{"formula": "lead vanadium fluoride (PbVF₆)", "sg": "R-3m, no. 166", "xc": "DFT-PBEsol", "unit-cell volume (hexagonal axes) [Å³]": 309.6, "number of atoms in the cell": 24}
{"formula": "Ca4 Ge1 O2 Sn1 Sr2", "sg": "Cmmm, no. 65", "xc": "DFT-PBEsol", "unit-cell volume (20 atoms) [Å³]": 453.4}
{"formula": "CsRbSn4Cl5Br5", "sg": "P1", "xc": "DFT (LDA)", "unit-cell volume [Å³]": 450.9, "number of formula units Z": 1}